Q: What does HSE06 give for a (110)-oriented Sc$_4$CoNi$_3$ surface [P4/mmm, No. 123] (4.4 Å film) (remark: doubtful: it includes the strain energy of another functional's geometry)?
A: The surface energy γ is 1.5 J m⁻².

Task: estimate the r2SCAN result for Gd$_3$ScO [Pm-3m, No. 221] (remark: not the ground state).
Answer: lowest optical-branch frequency at the BZ center (negative for an imaginary mode) 88.66 cm⁻¹

Task: estimate the r2SCAN result for WMn$_5$ [F-43m, No. 216].
Answer: ε$_2$^inter(0.5 eV) 79, ε$_2$^inter(0.75 eV) 51, ε$_2$^inter(1 eV) 55, ε$_2$^inter(1.25 eV) 49, ε$_2$^inter(1.5 eV) 44 and ε$_2$^inter(2 eV) 36

Task: estimate the r2SCAN+rVV10 result for Ba$_8$Pd$_3$Ag [R-3m, No. 166].
Answer: bulk modulus 13 GPa

Task: estimate the r2SCAN+rVV10 result for Na2NbI6 [R-3].
Answer: electron effective mass 1.80 m₀

Task: estimate the r2SCAN+rVV10 result for tetragonal SnO$_2$ (100) on trigonal SnSe$_2$ (0001).
Answer: W$_{sep}$ 0.34 J m⁻², shortest interfacial contact distance 2.98 Å and interface dipole 0.64 eV

Task: estimate the r2SCAN result for glassy iron-tantalum-silicon-phosphorus (56 at.% Fe, 10 at.% Ta, 16 at.% Si and 18 at.% P) (remark: a learned potential made the glass).
Answer: harmonic phonon specific heat at 500 K 0.402 J g⁻¹ K⁻¹ and harmonic phonon specific heat at 600 K 0.407 J g⁻¹ K⁻¹

Task: estimate the r2SCAN with HSE06 band edges result for S on O's site in CaTe3O8 [C2/c] (site 8f at 0.1 0.24 0.12, in the growth that favours it most) (remark: further charges may be stable).
Answer: E$_f$(q = +2, E$_F$ = E$_{VBM}$) 2.91 eV and E$_f$(q = 0, E$_F$ = E$_{VBM}$) 4.93 eV

Task: estimate the r2SCAN+rVV10 result for Cd$_3$MnSe$_4$ [P-43m, No. 215].
Answer: calculated electronic band gap 1.2 eV

Task: estimate the r2SCAN+U result for CaMn$_2$PuO$_6$ [Cm, No. 8].
Answer: net spin moment 1.2 μ_B/atom

Task: estimate the r2SCAN+U result for Ca$_2$CuRuO$_6$ [C2, No. 5].
Answer: Ca 3d contribution to N(E$_F$) in states per eV per Ca atom 0.009, Cu 3d contribution to N(E$_F$) in states per eV per Cu atom 0.045, Ru 4d contribution to N(E$_F$) in states per eV per Ru atom 0.25 and O 2p contribution to N(E$_F$) in states per eV per O atom 0.071

Task: estimate the r2SCAN result for a (010)-oriented MgGa$_6$Al$_5$Nb$_3$O$_{24}$ surface [Cm, No. 8].
Answer: surface energy γ 1.6 J m⁻²

Task: estimate the r2SCAN result for a (120)-oriented TlGeTe$_2$ surface [P2$_1$/c, No. 14].
Answer: surface energy γ 0.1 J m⁻²

Q: What does DD-RSH-CAM with spin-orbit coupling give for MgCu<sub>2</sub>SiTe<sub>3</sub>S [#8]?
A: The calculated electronic band gap is 1.8 eV.

Task: estimate the r2SCAN+U shifted to the HSE06 gap result for SrLaMnRuO$_6$ [Pc, No. 7].
Answer: calculated absorption onset relative to the band gap 0.02 eV, energy at which direct absorption first reaches 10 per micrometre 1.19 eV, α$_{direct}$ at λ = 589 nm 9.6 per μm and theoretical maximum power conversion efficiency of a 0.5 μm thick solar cell from direct absorption 30.2 %

Task: estimate the vdW-DF2 result for beta-zirconium monosilicide [Cmcm, No. 63] (remark: doubtful).
Answer: average Fermi velocity 4.452 10⁵ m/s

Q: What does r2SCAN+rVV10 give for amorphous Si75Mg25 oxide (remark: a learned potential made the glass)?
A: The harmonic phonon specific heat at 100 K is 0.272 J g⁻¹ K⁻¹, the harmonic phonon specific heat at 150 K is 0.433 J g⁻¹ K⁻¹, the harmonic phonon specific heat at 200 K is 0.567 J g⁻¹ K⁻¹, the harmonic phonon specific heat at 250 K is 0.677 J g⁻¹ K⁻¹, the harmonic phonon specific heat at 300 K is 0.768 J g⁻¹ K⁻¹ and the harmonic phonon specific heat at 400 K is 0.903 J g⁻¹ K⁻¹.

Task: estimate the r2SCAN+U result for Y$_2$CuGe$_4$O$_{12}$ [P-1, No. 2].
Answer: E$_{hull}$ 19 meV/atom and density ρ 4.78 g/cm^3

Q: What does r2SCAN+rVV10 give for BiSbS3 [Pnma]?
A: The per-axis rms displacement of Bi atoms from equilibrium at 0 K is 0.039 Å, the per-axis rms displacement of Sb atoms from equilibrium at 0 K is 0.044 Å and the per-axis rms displacement of S atoms from equilibrium at 0 K is 0.057 Å.

Task: estimate the PBEsol+D3(BJ) result for Cu$_4$As [I4/m, No. 87] (remark: doubtful: it includes the strain energy of another functional's geometry).
Answer: heat of formation 0.0 eV atom⁻¹

Q: What does r2SCAN+rVV10 give for AgTiPS5 [P-1]?
A: The stiffness coefficient c$_{24}$ is -0.8 GPa, the stiffness coefficient c$_{25}$ is 1.6 GPa, the stiffness coefficient c$_{26}$ is -0.7 GPa, the stiffness coefficient c$_{34}$ is -1.4 GPa, the stiffness coefficient c$_{35}$ is -1.3 GPa and the stiffness coefficient c$_{36}$ is 2.3 GPa.

Task: estimate the LDA result for a freestanding sheet of ordered MoSe$_{1.8}$Te$_{0.2}$ [Cm, No. 8] (2 layers) (remark: doubtful).
Answer: CBM depth below vacuum 4.5 eV

Q: What does r2SCAN give for LaAuAl$_4$ [Cmcm, No. 63]?
A: The DOS at the Fermi level is 0.26 per eV per atom.

Q: What does optPBE-vdW give for LiThNTe [R-3m, No. 166]?
A: The calculated electronic band gap is 1.1 eV.